Computed values

When Ca<sub>5</sub>As<sub>3</sub> (P6<sub>3</sub>/mcm, No. 193) is calculated with r2SCAN+rVV10 (remark: the magnetic order is undecided), the magnetic moment is 0.97 μB/formula unit. We ran r2SCAN+rVV10 on TiNi<sub>3</sub>Sb<sub>4</sub> (P-3m1, No. 164) and found that its magnetic moment is 0.00 μB per formula unit. When tetragonal CaMnO<sub>3</sub> is calculated with DFT (r2SCAN), the total magnetic moment is 0.00 μB per formula unit. We ran WC on Sr<sub>2</sub>CoTeO<sub>6</sub> (I4/m, No. 87) (remark: another spin order may be lower) and found that its total spin moment is 3.0 μB per formula unit. We ran DFT-PBE on Ru<sub>2</sub>P (Pnma, No. 62) and found that its magnetic moment per formula unit is 0.00 μB. We ran DFT (r2SCAN) on YAlSi (I41md) and found that its net magnetic moment is 0.00 μB per formula unit. We ran DFT (r2SCAN) on LiCa<sub>2</sub>YHf<sub>3</sub>ZrO<sub>12</sub> (P4<sub>1</sub>, No. 76) and found that its magnetic moment per formula unit is 0.00 μB. When Rb<sub>2</sub>AgBr<sub>3</sub>Cl (Amm2, No. 38) is calculated with r2SCAN+rVV10, the total spin moment is 0.00 μB/formula unit. We ran DFT (LDA) on Fe2ZrSn2 (I4/mmm) (remark: another spin order may be lower) and found that its magnetic moment per formula unit is 5.23 μB. When MnNi<sub>3</sub> (P6<sub>3</sub>/mmc, No. 194) is calculated with DFT (r2SCAN), the M<sub>tot</sub> per f.u. is 5.79 μB. When Zr<sub>5</sub>Fe<sub>4</sub>Rh (P4/mmm, No. 123) is calculated with DFT (r2SCAN), the M<sub>tot</sub> per f.u. is 3.18 μB. When AgRh<sub>2</sub>F<sub>12</sub> (P-1, No. 2) is calculated with r2SCAN+rVV10, the total magnetic moment is 5.00 μB per formula unit. We ran DFT-PBE on LiAlSiS<sub>4</sub> (I-4, No. 82) and found that its magnetic moment is 0.00 μB per formula unit. When CuFe<sub>2</sub>O<sub>4</sub> (Imma, No. 74) is calculated with r2SCAN+U, the total spin moment is 0.00 μB per formula unit. When La<sub>36</sub>Mo<sub>5</sub>SeO<sub>72</sub> (P-1, No. 2) is calculated with DFT (r2SCAN), the total magnetic moment is 0.00 μB per formula unit. When Cu<sub>2</sub>FeAlS<sub>4</sub> (I-42m, No. 121) is calculated with DFT (r2SCAN), the net magnetic moment is 0.00 μB per formula unit. When SCl<sub>4</sub> (I-43m, No. 217) is calculated with DFT (r2SCAN), the total magnetic moment is 0.00 μB/formula unit. We ran BEEF-vdW on FeCo<sub>3</sub>Ga<sub>4</sub> (P4/mmm, No. 123) (remark: other calculations of this phase find no net moment) and found that its total magnetic moment is 1.80 μB per formula unit. When NaGa(CO<sub>3</sub>)(OH)<sub>2</sub> (Imma, No. 74) is calculated with r2SCAN+rVV10, the net magnetic moment is 0.00 μB/formula unit. We ran DFT (r2SCAN) on BaHfS<sub>3</sub> (P6<sub>3</sub>/mmc, No. 194) and found that its total magnetic moment is 0.00 μB per formula unit. We ran r2SCAN+rVV10 on ThRhBi (F-43m, No. 216) and found that its net moment is 0.00 μB/formula unit. When CrAu<sub>7</sub> (Fm-3m, No. 225) is calculated with optB88-vdW, the net moment per formula unit is 4.40 μB. We ran DFT (r2SCAN) on ScMg<sub>5</sub> (Cmmm, No. 65) and found that its magnetic moment per formula unit is 0.00 μB. We ran DFT (r2SCAN) on LaNiB (P2<sub>1</sub>3, No. 198) and found that its magnetic moment is 0.00 μB/formula unit. When CaMnAl4 (Pmma) is calculated with DFT (r2SCAN), the magnetic moment per formula unit is 2.43 μB. We ran DFT (r2SCAN) on Sr<sub>5</sub>GeP<sub>2</sub> (Pnma, No. 62) and found that its magnetic moment is 0.00 μB per formula unit. We ran SCAN+rVV10 on Nb3VS8 (P-6m2) (remark: doubtful: a missing or small moment may come from starting with too little spin, or none; another spin order may be lower) and found that its magnetic moment per formula unit is 0.98 μB. We ran DFT (r2SCAN) on CoAlGe (Pnma) and found that its total spin moment is 0.00 μB per formula unit. When Pb<sub>3</sub>Sn (P6<sub>3</sub>/m, No. 176) is calculated with r2SCAN+rVV10, the magnetic moment is 0.00 μB/formula unit. When CoCu (Pm-3m, No. 221) is calculated with DFT (r2SCAN) (remark: another spin order may be lower), the total spin moment per formula unit is 1.75 μB. When U<sub>3</sub>NbSb<sub>5</sub> (P6<sub>3</sub>/mcm, No. 193) is calculated with DFT-PBEsol, the net magnetic moment is 6.67 μB/formula unit. We ran r2SCAN+rVV10 on hexagonal GeSb4Te7 (P-3m1) and found that its total magnetic moment is 0.00 μB per formula unit.